PBEsol, harmonic predicts that AuScGe (F$\bar{4}$3m, #216) (element: Au) has a PBEsol rms displacement of Au along one axis at 298 K of 0.082 Å.